First-principles data

Calculations on AsBi2Rh3 (space group Cmc2_1) with r2SCAN yield a ρλ along the worst axis of 32.4 ×10⁻¹⁶ Ω m².

With r2SCAN, we obtain for La2Sc3Pt4 (space group P21/c) an avg. Bader charge (La) of 1.47 e, an avg. Bader charge (Sc) of 1.59 e and an avg. Bader charge (Pt) of -1.93 e.

Calculations on Cd on Hf's site in amorphous HfAl2O5 (mean over sites) with HSE06 (remark: this method missed its lab check; a learned potential made the glass) yield a vertical defect level above Ev, charge state -1 to -2 of 3.27 eV and a vertical charge transition level below the CBM, charge -1 to -2 of 2.50 eV.

With r2SCAN, we obtain for Al3InS6 (space group R3) (in the unit cell of Sc3InS6) a lowest optical phonon frequency at Γ (imaginary shown as negative) of 74.07 1/cm, a mean high-frequency relative permittivity of 7.305 and a directionally averaged long-wavelength refractive index of 2.703.

Calculations on p-type conduction in MoN2Zn (space group P6_3mc) with r2SCAN + SOC (remark: The undoped crystal's own electrons and holes change the coefficient by 10 μV/K or more up to 10¹⁹ per cm³ at 300 K, up to 10²⁰ at 600 K and up to 10²⁰ at 900 K, and the second set's often at heavier doping and lower temperature too. Those values, of which some even have their sign reversed, hang on the gap, and on giving electrons and holes the same relaxation time. r2SCAN usually makes a gap too narrow. HSE06 gives these bands a gap of 0.53 eV) yield a thermopower S with 1e+18 carriers/cm³ at 900 K of -90 μV K⁻¹, a thermopower S with 1e+19 carriers/cm³ at 900 K of -77 μV K⁻¹ and a thermopower S with 1e+20 carriers/cm³ at 900 K of 49 μV K⁻¹.

Calculations on Ca5Sn (space group Cmmm) with r2SCAN yield an electric field gradient Vzz at Sn of -5.45 ×10²¹ V/m² and a Sn quadrupolar asymmetry parameter ηQ of 0.08.

With r2SCAN, we obtain for Zn2Zr (space group P6_3/mmc) an ε1 at 633 nm of 0.96 and an imaginary relative permittivity (2nk) at 633 nm of 16.

With r2SCAN, we obtain for La2PdSn3 (space group Cm) a 5s-projected electron count per Sn site in the occupied bands of 1.4, a DOS-weighted average of E − EF over occupied Sn 5s states of -7.41 eV, a 5p-projected electron count per Sn site in the occupied bands of 2.6 and a DOS-weighted average of E − EF over occupied Sn 5p states of -2.50 eV.

Calculations on a phosphorus vacancy defect (Vac_P) in Ca2P2S6 (space group P2_1/c) with r2SCAN with HSE06 band edges yield a no. of unpaired e⁻ (charge +1) of 0.00, a no. of unpaired e⁻ (charge -1) of 0.00, a no. of unpaired e⁻ (charge -2) of 1 and a no. of unpaired e⁻ (charge -3) of 0.00.

Calculations on CdCu2O4 (space group I4_1/amd) with r2SCAN + SOC (remark: The undoped crystal's own electrons and holes change the coefficient by 10 μV/K or more up to 10¹⁹ per cm³ at 600 K and up to 10²⁰ at 900 K, and the second set's often at heavier doping and lower temperature too. Those values, of which some even have their sign reversed, hang on the gap, and on giving electrons and holes the same relaxation time. r2SCAN usually makes a gap too narrow. HSE06 gives these bands a gap of 2.40 eV) yield a σ/τ at zero doping and T = 600 K of 0.012 ×10¹⁸ per Ω m s and a σ/τ at zero doping and T = 900 K of 0.27 ×10¹⁸ per Ω m s.

With PET-OMAD-S (machine-learned potential), we obtain for La2NiPdPt8 (space group P6/mmm) ((10-10) in-plane biaxial strain of +2%) a strain energy of 11.62 meV per atom and an average in-plane stress (σxx + σyy)/2 (tensile > 0) of 5.055 GPa.

With r2SCAN, we obtain for Cu4Ge2Y3 (space group P-62m) a ρλ along the worst axis of 21.2 ×10⁻¹⁶ Ω m².

With r2SCAN, we obtain for CoNi2Cu (space group R-3m) an ε1 at 633 nm of -13 and an imaginary relative permittivity (2nk) at 633 nm of 19.

With r2SCAN+rVV10, we obtain for I4/mmm Rb2HgO2(001) on Cc Ga2Se3(010) a W_sep of 0.211 J/m², a shortest nearest-neighbor distance across the interface of 3.43 angstrom and an interface dipole (ID) of -1.33 eV.

With SevenNet-0 (machine-learned potential), we obtain for GeN2SnTi6 (space group C2/m) (superlattice with 2/2 periodicity) an average volume per atom of 14.5 Å³ per atom.

Calculations on the tetragonal Sr2ZnN2(001)/trigonal Si3N4(10-10) heterointerface with r2SCAN+rVV10 with HSE06 band edges yield a band offset VBM(Sr2ZnN2) − VBM(Si3N4) of 2.48 eV and a band offset CBM(Sr2ZnN2) − CBM(Si3N4) of -2.04 eV.